DFT-r2SCAN gives HfMnRuRh in F-43m (remark: metallic, and in good metals electrons carry most of the heat) a bulk/shear modulus ratio of 2.17, a longitudinal speed of sound of 5.13 km/s, a v_t of 2.74 km/s, a mean acoustic wave velocity of 3.06 km/s, a Debye temp. of 365 K and a κ_min of 0.95 W/(m·K).
DFT-r2SCAN predicts that Co2AlSi in P4/mmm (remark: metallic, and in good metals electrons carry most of the heat) has a bulk/shear modulus ratio of 1.78, a longitudinal speed of sound of 7.53 km/s, a v_t of 4.27 km/s, a mean acoustic wave velocity of 4.75 km/s, a Debye temp. of 638 K and a κ_min of 1.8 W/(m·K).
r2SCAN+U predicts that AgFeSi2O6 in C2/c has a bulk/shear modulus ratio of 2.22, a longitudinal speed of sound of 6.77 km/s, a v_t of 3.59 km/s, a mean acoustic wave velocity of 4.01 km/s, a Debye temp. of 535 K and a κ_min of 1.6 W/(m·K).
DFT-r2SCAN predicts that Sr2Au6Ga3 in R-3c (remark: metallic, and in good metals electrons carry most of the heat) has a bulk/shear modulus ratio of 3.33, a longitudinal speed of sound of 3.31 km/s, a v_t of 1.53 km/s, a mean acoustic wave velocity of 1.73 km/s, a Debye temp. of 187 K and a κ_min of 0.47 W/(m·K).
DFT-r2SCAN gives AgPS2 in R-3 a bulk/shear modulus ratio of 2.59, a longitudinal speed of sound of 3.62 km/s, a v_t of 1.83 km/s, a mean acoustic wave velocity of 2.05 km/s, a Debye temp. of 220 K and a κ_min of 0.53 W/(m·K).
DFT-r2SCAN gives CaIrSi in P4/nmm (remark: metallic, and in good metals electrons carry most of the heat) a bulk/shear modulus ratio of 1.41, a longitudinal speed of sound of 4.65 km/s, a v_t of 2.81 km/s, a mean acoustic wave velocity of 3.10 km/s, a Debye temp. of 342 K and a κ_min of 0.78 W/(m·K).
DFT-r2SCAN predicts that alpha-Cs2MoO4 in Pnma has a bulk/shear modulus ratio of 2.76, a longitudinal speed of sound of 2.73 km/s, a v_t of 1.35 km/s, a mean acoustic wave velocity of 1.51 km/s, a Debye temp. of 158 K and a κ_min of 0.37 W/(m·K).
DFT-r2SCAN predicts that Pd5PtCu6 in Cmmm (remark: metallic, and in good metals electrons carry most of the heat) has a bulk/shear modulus ratio of 3.58, a longitudinal speed of sound of 4.62 km/s, a v_t of 2.08 km/s, a mean acoustic wave velocity of 2.35 km/s, a Debye temp. of 295 K and a κ_min of 0.87 W/(m·K).